Calculated properties

AgBi2Cl8 (P-1, No. 2) by r2SCAN+rVV10 -> mean-field transition temperature TMF 96 K, Curie-Weiss temperature θCW -94 K, total magnon bandwidth W_mag 50 meV, spin-wave velocity vsw (maximum) 51 km/s, slowest magnon speed 1.8 km/s
AlBN2 (Cm, No. 8), (001) plane strained biaxially by +1.5% by HSE06+BSE -> exciton binding energy (lowest direct state) 0.435 eV, excitation energy of the lowest-lying bright excitonic state 4.329 eV, n(589 nm) with excitonic effects 2.360
LiNbWO6 (P-421m) by r2SCAN meta-GGA -> niobium 4d occupation number per atom 2.5, DOS-weighted average of E − E_VBM over occupied Nb 4d states -4.07 eV, tungsten 5d occupation number per atom 3.1, DOS-weighted average of E − E_VBM over occupied W 5d states -4.30 eV, oxygen 2p occupation number per atom 4.8, DOS-weighted average of E − E_VBM over occupied O 2p states -2.69 eV
GeO2-Nb2O5 glass (molar ratio 70.1:29.9) by r2SCAN with HSE06's shift (remark: a learned potential made the glass) -> calculated Tauc gap 4.574 eV, refractive index at 633 nm 1.808
Fe7InN2 (P4/mmm, No. 123) by MACE-MPA-0 (machine-learned potential) -> lowest optical-branch frequency at the BZ center (negative for an imaginary mode) 92.31 1/cm
SrCaSn (Pnma, No. 62), Ca self-interstitial (Ca_i), in the growth limit that most favours this defect by r2SCAN with HSE06 band edges (remark: further charges may be stable) -> ΔEf(q = +2) with the Fermi energy at the VBM 1.09 eV, ΔEf(q = +1) with the Fermi energy at the VBM 1.73 eV, ΔEf(q = 0) with the Fermi energy at the VBM 2.40 eV
NaLuPo2 (R-3m, No. 166), +1.6% uniaxial strain parallel to [11-20] by DFT (PBEsol) -> ΔE vs. the undeformed cell 1.230 meV/atom, uniaxial stress (tension positive) 0.766 GPa
rock-salt BaSe, F dopant on a Se site (F_Se) by HSE06 hybrid DFT -> (+/0) thermodynamic transition level above the valence band edge 2.77 eV, (+/0) thermodynamic transition level below the conduction band edge 0.04 eV
cubic TiN(100)/orthorhombic BaMgF4(010) stack by r2SCAN+rVV10 -> shortest interfacial contact distance 2.20 Å, potential step due to the interface dipole 0.89 eV
BaPt2O4 (P-1), no spin by r2SCAN meta-GGA -> mass per unit volume 9.71 g cm⁻³, cohesive energy per atom 4.96 eV/atom, DOS at the Fermi level 0.46 per eV per atom
W3MnIr4 (I4/mmm, No. 139) by r2SCAN meta-GGA -> E_f -0.29 eV/atom
amorphous SiO2–InMo interface by r2SCAN with HSE06 band edges (remark: a learned potential made the glass; doubtful) -> p-type SBH 4.994 eV